{"compound": "orthorhombic MnCoSi", "space_group": "No. 62", "method": "LDA (VWN)", "magnetic moment [μB/formula unit]": 2.36}
{"compound": "tetragonal KAgF₄", "space_group": "No. 140", "method": "r2SCANh", "total magnetic moment [μB per formula unit]": 0.00}
{"compound": "triclinic AgFeClBr₃", "space_group": "No. 1", "method": "BLYP", "total magnetic moment per formula unit [μB]": 0.00}
{"compound": "tetragonal CoPt₂Ni₉", "space_group": "No. 123", "method": "DFT-PBE", "magnetic moment [μB per formula unit]": 8.54}
{"compound": "orthorhombic BaGd₂O₄", "space_group": "No. 63", "method": "DFT-PBE", "magnetic moment [μB/formula unit]": 0.00}
{"compound": "tetragonal Ag₃₂Zr₇TiSe₃₂", "space_group": "No. 121", "method": "HSEsol", "magnetic moment [μB per formula unit]": 0.00}
{"compound": "cubic Ba₂AlMoO₆", "space_group": "No. 225", "method": "DFT-r2SCAN", "total spin moment [μB/formula unit]": 1.0}
{"compound": "orthorhombic Li₅CoN₃", "space_group": "No. 59", "method": "DFT-r2SCAN", "magnetic moment [μB/formula unit]": 0.00}
{"compound": "orthorhombic CsFeBO₃", "space_group": "No. 19", "method": "DFT-r2SCAN", "magnetic moment [μB/formula unit]": 0.00}
{"compound": "tetragonal VFe₂Ge", "space_group": "No. 139", "method": "DFT-PBEsol", "remark": "another spin order may be lower", "total magnetic moment [μB/formula unit]": 0.85}
{"compound": "Zr2Fe3Ni", "space_group": "R-3m", "method": "r2SCAN+rVV10", "remark": "not the ground state", "total spin moment [μB/formula unit]": 5.45}
{"compound": "Fe4CoSb4", "space_group": "I4/m", "method": "SOGGA", "magnetic moment [μB/formula unit]": 8.16}